Simulation summary

Within DFT (r2SCAN), Hf4S (P2/c) is found to have a cell volume per atom of 21 Å3/atom.

Within r2SCAN+rVV10, trigonal MgO2H2(0001) deposited on rhombohedral Al2O3(0001) is found to have a work of separation of 1.23 J/m², a smallest cross-interface atomic separation of 1.68 Å and an interfacial dipole shift of -3.93 eV.

Within r2SCAN+rVV10, monolayer WS2 on CoSi2(111) is found to have an energy per unit area to separate the interface into unrelaxed slabs of 0.361 J/m², a vertical separation d_z at the interface of 3.19 Å, a work function Φ of the contact of 5.23 eV and a vacuum-level shift ΔE_vac upon sheet adsorption of -0.106 eV.

Within r2SCAN+rVV10, In4Cu3Sr8N5 (No. 71) is found to have a formation enthalpy of -0.7 eV per atom.

the PtSn2/4H-SiC(0001) contact was studied in r2SCAN with HSE06 band edges (remark: this method failed its lab check), where its n-type Schottky barrier equals 1.46 eV and its p-type Schottky barrier equals 1.68 eV.

Within rSCAN, AlCuSTe (No. 9) (remark: doubtful: it includes the strain energy of another functional's geometry) is found to have a formation enthalpy of -0.7 eV per atom.

Within the bands' velocities (r2SCAN, with PBEsol's spin-orbit correction), Al7Pd2Th3 (No. 166) is found to have an ω_p (r2SCAN + SOC correction, if any) of 2.35 eV.

Al7Ga4Ag (No. 164) was studied in DFT (r2SCAN), where its Im ε_inter at ħω = 3 eV equals 6.8 and its Im ε_inter at ħω = 5 eV equals 1.4.

Within DFT (r2SCAN), CaLa2Zn4Si4 (Immm) is found to have a C11 of 165 GPa, a C12 of 42.1 GPa, a C13 of 47.4 GPa, a C22 of 114 GPa, a C23 of 55.0 GPa and a C33 of 165 GPa.

RbSnAs (P3m1) was studied in hybrid DFT (HSE06), where its theoretical band-gap energy equals 0.7 eV.

HgPtCl6 (C2/m) (-3% uniaxial strain along [001]) was studied in rVV10, where its min. optical phonon freq. at Γ (imag. as negative) equals 42.85 cm^-1.

Within DFT (r2SCAN), YNi4In (F-43m) is found to have a modulus of rigidity of 58.3 GPa, a Young's modulus of 154 GPa, a lateral contraction ratio ν of 0.33, a mass density of 8.53 g/cc, an inverse volume compressibility of 148 GPa and an A_U of 0.18.